First-principles data

HSE gives RbCu2OsCl8 [#2] a calculated band-gap energy of 0.67 eV.

HSE predicts that NH4In(C2O4)2·2H2O [#180] has a calculated band-gap energy of 5.34 eV.